Task: estimate the DFT-r2SCAN result for ordered Mg0.25Cd0.75Te in I-42m, #121.
Answer: unit cell volume (16 atoms) 557.6 Å³ and volume per atom 34.85 Å³

Q: What does DFT-r2SCAN give for Sc2Si in Pnma, #62?
A: The volume of the conventional unit cell is 245.4 Å³, the number of atoms in the cell is 12 and the volume per atom is 20.45 Å³.